Computed values

r2SCAN meta-GGA run on InGa2AlO6 [Pmma] finished: ΔHf = -2.27 eV/atom
r2SCAN meta-GGA run on K5PtAgO2 [P4/mmm] finished: ΔHf = -0.76 eV/atom
DFT (PBEsol) run on Al3BiTe2 [I4/mmm] finished: ΔHf = -0.11 eV/atom
DFT (PBE) run on rock-salt LiBr [Fm-3m] finished: ΔHf = -1.55 eV/atom [measured: formation enthalpy -83.9 kcal/mol (NaCl type, 298 K)]
r2SCAN+rVV10 run on La2Au3Sb [Pmm2] finished: ΔHf = -0.94 eV/atom
DFT-LDA run on ordered CdSnAs1.5Sb0.5 [C2] finished: ΔHf = -0.06 eV/atom
r2SCAN+U run on CaVSi2O6 [C2/c] finished: ΔHf = -3.07 eV/atom
r2SCAN meta-GGA run on Ca4N4Se [Pnma] finished: ΔHf = -1.06 eV/atom